Simulation summary

compound, space group, method, remark, result
Ba6Po5Se, "C2/m, #12", r2SCAN+rVV10, -, volume of the conventional unit cell (Z = 2) 1055 Å³
Zn3O, "Pmc21, #26", r2SCAN, -, cell volume V (Z = 18) 961.2 Å³
Ho2NBr3, "C2/m, #12", r2SCAN+rVV10, -, cell volume 598.3 Å³; number of atoms in the cell 24
YMn2Sn2, "I4/mmm, #139", PBEsol, not the ground state, unit cell volume 197.7 Å³; number of atoms in the cell 10; volume per atom 19.77 Å³
MgHgO2, "R-3m, #166", HSE06, -, "cell volume V (hexagonal axes, 12 atoms) 161.2 Å³; volume per atom 13.43 Å³"
ZrAuCuIn, "F-43m, #216", PBEsol, -, volume of the unit cell 281.8 Å³; number of formula units Z 4
CaEuO2, "R-3m, #166", r2SCAN+rVV10, -, "unit cell volume (hexagonal axes, 12 atoms) 177.6 Å³"
In3GaS4Te2, "Cm, #8", r2SCAN, -, unit-cell volume (20 atoms) 593.1 Å³; volume per atom 29.65 Å³
Ir2CuAl4, "R-3m, #166", HISS, -, "cell volume (hexagonal axes, 21 atoms) 303.2 Å³"
YGaB2O6, "R-3, #148", r2SCAN, -, "cell volume V (hexagonal axes, 30 atoms) 304.5 Å³"
BiMnSe3, "C2/m, #12", rev-vdW-DF2, -, cell volume 493.6 Å³; number of atoms in the cell 20
Cs2MnBr4Cl2, "I4/mmm, #139", r2SCAN+U+rVV10, -, unit cell volume (Z = 2) 565.2 Å³
LiMoAsO6, "P42nm, #102", r2SCAN+rVV10, -, cell volume 178.2 Å³; number of formula units Z 2
TiPt2O6, "P-31m, #162", SCAN, -, volume of the conventional unit cell (Z = 1) 94.33 Å³; volume per atom 10.48 Å³
Zr2AuAl3, "R-3m, #166", PET-OMat-S (machine-learned potential), -, "unit cell volume (hexagonal axes, 18 atoms) 321.3 Å³; volume per atom 17.85 Å³"
Pt6In8Si, "R-3, #148", PBEsol, -, "cell volume (hexagonal axes, Z = 3) 865.8 Å³; volume per atom 19.24 Å³"